Simulation summary

r²SCAN+U gives AmEu3Mn2O8 [#38] a Eu-5d N(EF) per eV per Eu atom of 0.042, a Eu-4f N(EF) per eV per Eu atom of 3.08, a Mn-3d N(EF) per eV per Mn atom of 0.16, an Am-6d N(EF) per eV per Am atom of 0.045, an Am-5f N(EF) per eV per Am atom of 1.02 and an O-2p N(EF) per eV per O atom of 0.076. r2SCAN gives Bi2Ga2Y5 [#64] a modulus of rigidity (G) of 35 GPa and a modulus of elasticity in tension of 89 GPa. r2SCAN predicts that NiTiV [#129] has a per-atom electron population of the occupied Ti(3d) states of 3.0, a centroid of the occupied Ti 3d PDOS (EF = 0) of -1.83 eV, a per-atom electron population of the occupied V(3d) states of 4.0, a centroid of the occupied V 3d PDOS (EF = 0) of -1.42 eV, a per-atom electron population of the occupied Ni(3d) states of 8.8 and a centroid of the occupied Ni 3d PDOS (EF = 0) of -2.04 eV. r²SCAN+rVV10 predicts that C20H30N8O8 [#2] has an elastic constant C45 of -0.4 GPa, an elastic constant C46 of -0.6 GPa and an elastic constant C56 of 0.7 GPa. PBEsol gives Al3Cu2RhZr3 [#189] a calculated E_gap of 0.00 eV. r2SCAN predicts that Si3Y2 [#44] has a volume-normalized absorption cross section of a small nanosphere in water (400–700 nm) of 14 μm²/μm³ and a volume-normalized absorption cross section of a small nanosphere in water (700–1350 nm) of 5.5 μm²/μm³. HSE06 gives a Sb dopant on a Sn site in SnTi2 [#194] (doped with 6.25% antimony) a mean density of states in a window of roughly ±0.4 eV centred on EF of 0.545 states/eV per atom. r2SCAN predicts that MoPd4Au [Pmmm] has an elastic constant C44 of 96.4 GPa, an elastic constant C55 of 44.4 GPa and an elastic constant C66 of 101 GPa.